DFT results

Task: estimate the DFT-PBEsol result for Ag4Zn2Si2Se7S [P1].
Answer: volume of the unit cell (16 atoms) 368.8 Å³

Q: What does PET-OMat-S (machine-learned potential) give for KNa3O2 [P-4m2, tetragonal]?
A: The unit cell volume is 100.2 Å³ and the number of formula units Z is 1.

Task: estimate the DFT-r2SCAN result for antiperovskite K3OBr.
Answer: cell volume V (5 atoms) 139.8 Å³

Task: estimate the DFT-r2SCAN result for La21Cr8C12Sb7 [Fm-3m, cubic].
Answer: unit cell volume (192 atoms) 4548 Å³ and volume per atom 23.69 Å³

Q: What does r²SCAN+U+rVV10 give for Ni3SnO5 [P-1, triclinic]?
A: The cell volume (72 atoms) is 727.9 Å³.

Q: What does DFT-PBEsol give for TiMo7 [P2/m, monoclinic]?
A: The volume of the conventional unit cell is 122.6 Å³ and the number of formula units Z is 1.

Q: What does r²SCAN+rVV10 give for Ca8SnN2 [Immm, orthorhombic]?
A: The cell volume is 613.1 Å³ and the number of formula units Z is 2.

Q: What does DFT-HSE06 give for Pb4ZnTe5 [C2/m, monoclinic]?
A: The volume of the conventional unit cell (20 atoms) is 653.4 Å³.